DFT results

We ran GW (G0W0@r2SCAN) on Mg3Nb6O11 (P-3m1, trigonal) and found that its calculated minimum direct band gap is 1.66 eV, its quasiparticle residue at the top of the valence band is 0.75, its Z factor at the conduction band edge is 0.75, its calculated E_g^SOC is 1.18 eV and its calculated smallest same-k valence-to-conduction gap with SOC is 1.66 eV. When Ba5V5O14 (P1) is calculated with HSE06, the calculated minimum direct band gap is 1.11 eV. When CuNiV4O12 (C2, monoclinic) is calculated with HSE06, the calculated minimum direct band gap is 3.38 eV. When RbMnSbI6 (P312, trigonal) is calculated with HSE06, the calculated minimum direct band gap is 3.07 eV and the calculated E_g^SOC is 2.69 eV. We ran HSE06 on Rb3KTl2F6 (C2/m) and found that its calculated minimum direct band gap is 5.00 eV, its calculated E_g^SOC is 4.84 eV and its calculated smallest same-k valence-to-conduction gap with SOC is 4.84 eV. We ran HSE06 on RaSeO3 (P2_1/m, monoclinic) and found that its calculated minimum direct band gap is 5.40 eV, its calculated E_g^SOC is 5.39 eV and its calculated smallest same-k valence-to-conduction gap with SOC is 5.39 eV. We ran HSE06 on CaAuP (Pnma, orthorhombic) and found that its calculated minimum direct band gap is 1.25 eV, its calculated E_g^SOC is 1.13 eV and its calculated smallest same-k valence-to-conduction gap with SOC is 1.18 eV. We ran HSE06 on Ce2Br5Cl (Pm, monoclinic) and found that its calculated minimum direct band gap is 4.39 eV. When Rb3PaU3Te8 (R-3m, rhombohedral) is calculated with r2SCAN+rVV10, the calculated minimum direct band gap is 0.33 eV. When YAgSeS (P2_1, monoclinic) is calculated with HSE06, the calculated minimum direct band gap is 1.94 eV and the calculated E_g^SOC is 1.93 eV. When FrSbCl4 (C2/m, monoclinic) is calculated with r2SCAN+rVV10, the calculated minimum direct band gap is 4.03 eV, the calculated E_g^SOC is 3.63 eV and the calculated smallest same-k valence-to-conduction gap with SOC is 3.84 eV. When CaNpO2Br (P2_1/m, monoclinic) is calculated with r2SCAN, the calculated minimum direct band gap is 0.71 eV and the calculated E_g^SOC is 0.53 eV.